At the r²SCAN level, Ag$_3$GaSe$_4$Sr in Pnma, #62 shows a density of 5.77 g/cm³, an energy above competing phases of 58 meV/atom and a cohesive energy of 3.35 eV/atom. According to r²SCAN, Y5UN6 in C2/m has a density of 7.30 g/cm³, an energy above competing phases of -11 meV/atom, a cohesive energy of 6.48 eV/atom and a states at Fermi level of 0.33 per eV per atom. According to r²SCAN+rVV10, amorphous HZO (Hf:Zr = 64:36) (remark: a learned potential made the glass) has a density of 8.02 g/cm³. According to r²SCAN+rVV10, AlBe$_4$Ir in F$\bar{4}$3m, #216 has a density of 7.53 g/cm³, an energy above competing phases of -182 meV/atom and a cohesive energy of 5.10 eV/atom. According to r²SCAN+rVV10, amorphous Si–La–O–N (27.3 at.% Si, 14.7 at.% La, 20.3 at.% O and 37.7 at.% N) (remark: a learned potential made the glass) has a density of 4.44 g/cm³. At the r²SCAN+U level, LaO$_6$V$_3$ in C222$_1$, #20 shows a density of 5.58 g/cm³ and an energy above competing phases of 65 meV/atom. At the a learned potential level, amorphous GeTe (atomic ratio Ge:Te = 19:81) shows a density of 5.410 g/cm³, a number density of 27.808 atoms/nm³ and a mean coordination of 2.566. According to r²SCAN+rVV10, amorphous Ta$_{16.4}$Ti$_{9.8}$Pb$_{6.6}$O$_{67.2}$ (remark: a learned potential made the glass) has a density of 7.02 g/cm³. At the r²SCAN level, AlCo$_3$Mn$_2$ in Cmmm, #65 shows a density of 7.62 g/cm³, an energy above competing phases of 36 meV/atom, a cohesive energy of 4.31 eV/atom and a states at Fermi level of 0.37 per eV per atom. According to r²SCAN+rVV10, Cu$_3$O$_5$Sr$_2$ in Cmmm, #65 has a density of 5.71 g/cm³, an energy above competing phases of 6 meV/atom and a cohesive energy of 4.80 eV/atom. At the r²SCAN level, calcium molybdate in Pbcn, #60 shows a density of 4.11 g/cm³, an energy above competing phases of 34 meV/atom and a cohesive energy of 5.90 eV/atom. When CaMoO4 (I41/a) is measured, the density is 4.255 g/cm³ (single crystal, 298 K). At the r²SCAN level, AlNaSe$_2$ in Pna2$_1$, #33 shows a density of 3.25 g/cm³, an energy above competing phases of 9 meV/atom and a cohesive energy of 3.65 eV/atom.